Calculated properties

| compound | symmetry | case | method | remark | result |
|---|---|---|---|---|---|
| Li2BaHfS4 | I-42m | - | r2SCAN+rVV10 | - | V/N 23.6 A^3/atom |
| Cd2ZnS2Se | Cm, monoclinic | neutral selenium monovacancy (site 1 of 2), 24-atom cell | LDA | - | calculated width of the largest electronic gap close to E_F 1.080 eV; calculated HOMO-LUMO energy gap ΔE_HL 1.080 eV |
| a-Si-Al-Mg-Ca-O-N (cation ratio Si:Al:Mg:Ca = 61:15:13:11, N/(N+O) = 0.45) | - | - | r2SCAN+rVV10 | a learned potential made the glass; this method failed its lab check; its conductivities tend to be low | Allen-Feldman thermal conductivity at room temperature 1.08 W m⁻¹ K⁻¹; 300 K thermal diffusivity 0.513 mm²/s |
| RbOsH2Cl8 | P-1, triclinic | - | r2SCAN+rVV10 | - | formation energy per atom -0.98 eV per atom |
| C2H6N4Se2 | P21/c, monoclinic | - | r2SCAN+D3(BJ) | - | calculated min. direct gap 1.519 eV |
| Ca2ZnPN | P21/m | - | HSE06 + spin-orbit coupling | - | undoped thermopower S at 900 K with relaxation time inversely proportional to the DOS 913 uV/K |
| rutile GeO2 | - | germanium-site tantalum, 1 in 8 | DD-RSH-CAM | doubtful: differences from other cells or methods may come from unequal k-meshes, smearings or other settings | largest atomic spin magnetic moment 0.467 μ_B |
| HfZr3Pd4 | Pm | - | r²SCAN | - | unscreened Drude plasma frequency ħω_p 2.86 eV; smallest principal value of unscreened ħω_p 2.65 eV; lowest plasmon energy 12.69 eV; plasmonic quality factor −ε_1/ε_2 at 633 nm 0.12; solar absorptivity of the opaque material 44 %; visible light transmittance of a 10 nm film 27 % |
| RbGaAl2Br8 | R-3 | - | r2SCAN+rVV10 | - | electric field gradient (EFG) V_zz at rubidium nuclei -1.20 ×10²¹ V/m²; EFG asymmetry (Rb) 0.00; Rb quadrupolar coupling magnitude 3.86 MHz; highest-frequency Rb NQR line 1.93 MHz; electric field gradient (EFG) V_zz at gallium nuclei -0.161 ×10²¹ V/m²; EFG asymmetry (Ga) 0.00 |
| Ca2NiRh3Ga4 | P-4m2 | - | r²SCAN | - | reflectance at 450 nm 55 %; reflectance at 550 nm 61 %; reflectance at 633 nm 65 %; reflectance at 650 nm 66 % |
| In2Bi | Fmmm, orthorhombic | - | r2SCAN+rVV10 | - | D(E_F) with spin-orbit interaction 0.43 per eV per atom |
| TiSnS2 | P63/mmc | - | r²SCAN | - | D(E_F) with spin-orbit interaction 0.32 per eV per atom |
| BaBe2(BO3)F3 | P63, hexagonal | - | r²SCAN | - | convex hull distance ΔE_hull 0.0 meV atom⁻¹; cohesive energy 6.07 eV per atom; calculated density 3.83 g/cm^3 |
| AgAuBr2Cl2 | P-1, triclinic | - | r2SCAN+D3(BJ) | - | cell parameter a 4.114 Å; cell length b 6.696 Å; cell length c 12.02 Å; calculated density 5.697 g/cm^3; mean nearest-neighbour distance 2.427 Å; shortest bond length from Au to its first coordination sphere 2.314 Å |
| TiNbSe | P4/nmm, tetragonal | 2D sheet, 2 layers | r2SCAN+rVV10 | - | WF 4.43 eV |
| Ta2Ni3Ge | P63/mmc, hexagonal | - | r²SCAN | - | calculated electronic band gap 0.00 eV |
| Rb2VBrCl6 | C2 | - | r2SCAN+rVV10 shifted to the HSE06 gap | - | refractive index extrapolated to infinite wavelength 1.91; high-frequency dielectric constant 3.64; refractive index at 589 nm 2.05; optical anisotropy Δn in the long-wavelength limit 0.466; refractive-index anisotropy at 589 nm 0.656; photon energy at which the direct absorption coefficient reaches 1 μm⁻¹ 2.51 eV |
| CoRh14Pt | Amm2, orthorhombic | - | r²SCAN | - | mean net atomic charge of Co from Bader analysis 0.55 e; mean net atomic charge of Rh from Bader analysis -0.01 e; mean net atomic charge of Pt from Bader analysis -0.41 e |
| LuCuO3 | Pnma, orthorhombic | - | r2SCAN+U, quasi-harmonic to first order | - | axial thermal expansivity d(ln c)/dT at room temperature from r2SCAN+U 10.9 ppm/°C |
| CeZn5 | P6/mmm, hexagonal | - | r²SCAN | - | resistivity–mean free path product along the worst axis 23.6 ×10⁻¹⁶ Ω m² |
| Fe2Al4O9 | P-3c1 | - | HSE | - | calculated electronic band gap 3.88 eV |
| P63/mmc Pr(0001) on P63/mmc Nd(0001) | - | - | r2SCAN+rVV10 | - | work of separation W_sep 1.74 J m⁻²; minimum interfacial distance 3.60 Å; contact potential 0.0189 eV |
| BaAuIn3 | I4mm, tetragonal | - | HSE | - | single-crystal elastic constant C33 79.86 GPa; single-crystal elastic constant C44 27.72 GPa; ν_H 0.287; polycrystalline P-wave velocity 3.199 km/s; transverse sound velocity v_t of the polycrystalline aggregate 1.749 km/s; Debye temperature Θ_D from the average sound velocity 191.3 K |
| MnCuZn6 | P4/mmm, tetragonal | -2% biaxial strain in the (001) plane | GGA-PBEsol | - | V/N 13.0 A^3/atom |